DFT-PBE gives ScAu2 [I4/mmm] a magnetic moment of 0.00 μB per formula unit.
DFT-r2SCAN gives MnOs [No. 51] a total spin moment per formula unit of 0.00 μB.
DFT-r2SCAN predicts that TiNbAl6 [No. 65] has a magnetic moment of 0.00 μB per formula unit.
DFT-PBEsol gives Tl4Au5Te4 [P-1] a total magnetic moment of 0.00 μB/formula unit.
DFT-r2SCAN gives NaSnBi [P63mc] a magnetic moment of 0.00 μB/formula unit.
DFT-r2SCAN predicts that Li3Ag4AuSi4P8 [No. 3] has a magnetic moment per formula unit of 0.00 μB.
DFT-HSE06 predicts that CoNiCu3 [No. 107] (remark: doubtful: the cells may be in different spin or electronic states, so their differences needn't come from the stated change; another spin order may be lower) has a magnetic moment of 2.56 μB per formula unit.
r2SCANh predicts that LaPdBi [F-43m] has a total magnetic moment per formula unit of 0.00 μB.
r2SCAN+rVV10 predicts that LaMn2SnBi5 [P4/mmm] has a net magnetic moment of 0.00 μB per formula unit.
DFT-PBEsol gives Ba3Tm4O9 [No. 146] (remark: 4f moments left out) a net moment of 0.00 μB per formula unit.
DFT-PBEsol predicts that Np2Se5 [No. 137] (remark: doubtful: the k-mesh, or the interpolation on it, may be too coarse) has a magnetic moment per formula unit of 6.27 μB.
DFT-r2SCAN gives ZrNbN3 [No. 161] a total magnetic moment of 0.00 μB per formula unit.
r2SCAN+U predicts that Fr2Np(AsO4)2 [No. 141] has a total spin moment of 3.00 μB/formula unit.
DFT-PBEsol gives YMn2Zn [No. 160] a net moment of 0.02 μB per formula unit.
DFT-r2SCAN gives Hf2VPtN [P4/mmm] a total magnetic moment of 0.00 μB per formula unit.
AM05 gives CrRu2ZnN [P4/mmm] (remark: another spin order may be lower) a total spin moment per formula unit of 2.19 μB.